Calculated properties

- amorphous MgO/P2O5-doped SiO2 (10.3 mol% MgO and 3.1 mol% P2O5): r2SCAN+rVV10 (remark: a learned potential made the glass) mean Born charge (Mg) 1.99 e, mean Born charge (O) -1.60 e, mean Born charge (P) 3.37 e, mean Born charge (Si) 3.18 e
- BeGa2GeN4 (space group Pmn21): r2SCAN bulk modulus 200 GPa
- LaNbO4 (space group I41/amd): r2SCAN mean electron mass 1.20 m_e
- hexagonal GdIr3B2 (space group P6/mmm): r2SCAN, with independent particles film's extinction coefficient k at 193 nm 1.87, film's refractive index n at 193 nm 2.19, thickness for an optical density of 3 at 193 nm 56 nm
- La4SnSe3 (space group I4/mmm), -0.8% uniaxial strain along [100]: MACE-MPA-0 (machine-learned potential) volume 30.1 Å³/atom
- orthorhombic Ni14IrZn (space group Amm2): r2SCAN electrons per atom (filled shells, Ni 3d) 8.8, band centre from the Fermi level (filled shells, Ni 3d) -2.25 eV, electrons per atom (filled shells, Ir 5d) 8.2, band centre from the Fermi level (filled shells, Ir 5d) -3.54 eV, electrons per atom (filled shells, Zn 3d) 9.9, band centre from the Fermi level (filled shells, Zn 3d) -7.52 eV
- monoclinic KPuSnTe3 (space group P2_1/m): r2SCAN+rVV10 energy of formation -1.03 eV/atom
- Ba3Zn2In3 (space group Cmcm): r2SCAN interband ε2 (0.5 eV) 63, interband ε2 (0.75 eV) 26, interband ε2 (1 eV) 22, interband ε2 (1.25 eV) 22, interband ε2 (1.5 eV) 19, interband ε2 (2 eV) 19
- hexagonal YZnAl (space group P-6m2): r2SCAN elastic constant (C11) 175 GPa, elastic constant (C12) 34.0 GPa, elastic constant (C13) 48.7 GPa, elastic constant (C33) 96.2 GPa, elastic constant (C44) 70.7 GPa
- monoclinic Cu2ZrSe3 (space group C2/m): HSE06 calculated band gap 1.06 eV
- YbNi2P2 (space group I4/mmm): r2SCAN reflectance (450 nm) 39 %, reflectance (550 nm) 42 %, reflectance (633 nm) 48 %, reflectance (650 nm) 48 %
- cubic SrLa3Ni (space group Pm-3m): r2SCAN mean Bader charge (Sr) 0.84 e, mean Bader charge (La) 0.35 e, mean Bader charge (Ni) -1.90 e